Calculated properties

Task: estimate the r²SCAN+rVV10 result for Rb4HgBi2 [R-3m].
Answer: nearest-neighbour bond length d(Hg–Bi) 2.74 Å and nearest-neighbour bond length d(Rb–Bi) 3.68 Å

Task: estimate the HSE06 result for a N-for-O substitution in La18.18Si18.18O63.64 glass (at.%) (mean across sites, Fermi energy at the valence band edge, with molecular N2 and molecular O2 as reference states) (remark: this method failed its lab check; a learned potential made the glass).
Answer: formation energy of the +1 charge state 3.63 eV, formation energy of the 0 charge state 5.49 eV and formation energy of the -1 charge state 7.60 eV

Task: estimate the HSE06 result for TaCr3Al2C2 [P3m1] (remark: without LO-TO splitting).
Answer: ω_max(Γ) 717 cm⁻¹

Q: What does r²SCAN+rVV10 give for cubic Rh (111)/hexagonal BaAgP (11-20), lattice match 2?
A: The closest atomic contact across the interface is 2.29 Å and the interface dipole is 2.44 eV.

Task: estimate the r²SCAN+SOC result for the (001) ZrPtSi2 surface [Cmcm] (slab thickness = 5.9 Å).
Answer: density of states within about 0.2 eV of the Fermi energy 0.632 states/eV per atom

Q: What does HSE06+D3(BJ) give for a 2D form of Hf2TaSe6 [C2/m] (number of layers: 2)?
A: The theoretical Eg is 0.0 eV.

Task: estimate the r²SCAN+rVV10 result for tetragonal TiSb2 (110)/orthorhombic CaAg (010).
Answer: ideal work of separation (W_sep) 1.63 J/m^2, closest atomic contact across the interface 2.96 Å and ΔΦ (TiSb2 relative to CaAg) 2.12 eV

Q: What does r²SCAN+rVV10 with HSE06 band edges give for a F-for-O substitution in C12H6Li2O4 [P21/c] (Wyckoff 4e, x = 0.1, y = 0.67, z = 0.57, equilibrated with the competing phases the compound would decompose into) (remark: further charges may be stable)?
A: The formation energy at the VBM for charge state +1 is 0.65 eV, the formation energy at the VBM for charge state 0 is 2.45 eV and the formation energy at the VBM for charge state -1 is 6.41 eV.

Task: estimate the HSE06 result for VCo3 [P63/mmc] ((10-10) plane strained biaxially by -3%, remaining dimensions unchanged).
Answer: density of states within about 0.4 eV of the Fermi energy 0.321 states/eV per atom, E_strain 44.63 meV/atom and average in-plane stress (tensile positive) -24.78 GPa

Q: What does MACE-MPA-0 (machine-learned potential) give for TaV2C [P63/mmc]?
A: The stiffness matrix element C11 is 258.2 GPa, the stiffness matrix element C12 is 299.7 GPa, the stiffness matrix element C13 is 181.5 GPa, the stiffness matrix element C33 is 361.3 GPa and the stiffness matrix element C44 is 14.73 GPa.

Q: What does PBEsol give for V5RhSi2 [P-4m2] (at the lattice parameters of V5RhGa2)?
A: The ρph(300 K) in the ab plane is 46.22 μΩ·cm, the phonon-induced electrical resistivity in the c direction at 300 K is 47.61 μΩ·cm, the e-ph coupling constant is 0.585 and the electronic mean free path at T = 300 K is 2.533 nm.

Q: What does r²SCAN+U+rVV10 give for CsLiCoBr4 [P21/m]?
A: The electron density-of-states effective mass is 13 m0, the NC (300 K) is 1.2e+21 cm⁻³, the energy offset of the next same-spin conduction band is 0.02 eV, the hole effective mass mp* is 1.8 m0, the density of states effective mass of holes is 4.9 m0 and the effective valence band density of states (300 K) is 2.7e+20 cm⁻³.